Computed values

Crystal & Symmetry & Theory & C$_v$(50 K) [J/(mol K)] & C$_v$(100 K) [J/(mol K)] & C$_v$(200 K) [J/(mol K)] & C$_v$(298 K) [J/(mol K)] & C$_v$(600 K) [J/(mol K)] & C$_v$(1000 K) [J/(mol K)] \\
\hline
Sr$_4$CoNbO$_8$ & No. 65 & r²SCAN+U & 46 & 129 & 232 & 281 & 328 & 342 \\